DFT results

* GaNb₂Ti in P4₂/mmc: r2SCAN+D3(BJ)-ATM+SOC energy of formation -0.27 eV per atom
* InSbSe4 in P2/m: r2SCAN+rVV10 energy of formation -0.34 eV per atom
* half-Heusler NiSbTi: RPBE energy of formation -0.47 eV per atom
* S₄Se₂SnW₂ in Cm, two-dimensional structure, thickness 1 layer: PET-MAD-S 1.6+D3(BJ) (machine-learned potential) energy of formation -0.49 eV per atom
* La2Mg3Sn4 in Cmce: DFT-r2SCAN energy of formation -0.57 eV per atom
* Pb₂S₆SbTl₃ in C2/m: r2SCAN+rVV10 energy of formation -0.45 eV per atom
* Al₃Co₂Pd in P4/mmm: DFT-r2SCAN energy of formation -0.64 eV per atom
* AuCuGeS₄Zn in I4̄: PBEsol+D3(BJ) (remark: doubtful: it includes the strain energy of another functional's geometry) energy of formation -0.41 eV per atom